We ran r2SCAN+rVV10 on rhombohedral BaBiCaI (R-3m) and found that its electron affinity of an isolated layer is 3.44 eV, its layer thickness d (between outermost atomic centres) is 11.93 Å, its monolayer strain on release from the crystal is -2.0 %, its bulk interlayer spacing is 14.00 Å and its minimum interatomic separation between neighbouring layers is 4.02 Å.
We ran r2SCAN+rVV10 on monoclinic As2Au3F18 (P2_1/c) and found that its electron affinity of an isolated layer is 8.15 eV, its net magnetic moment of the monolayer is 0.00 μB per formula unit, its layer thickness d (between outermost atomic centres) is 8.26 Å, its bulk interlayer spacing is 7.62 Å and its minimum interatomic separation between neighbouring layers is 2.68 Å.